Computed values

crystal & space group & method & remark & E − E(Pnma) [meV atom⁻¹] \\
\hline
TaCoSi & F4̄3m, no. 216 & HSE & doubtful: it includes the strain energy of another functional's geometry & 66.78 \\